DFT results

1. C3H7O5P (space group P2_1/c): r2SCAN+rVV10 average Bader volume per C atom 7.8 Å3, average Bader volume per H atom 3.9 Å3, average Bader volume per P atom 3.5 Å3, average Bader volume per O atom 17.4 Å3
2. C8H8OS2 (space group P-1): hybrid DFT (HSE06) computed Eg^dir 2.86 eV, computed Eg^SOC 2.74 eV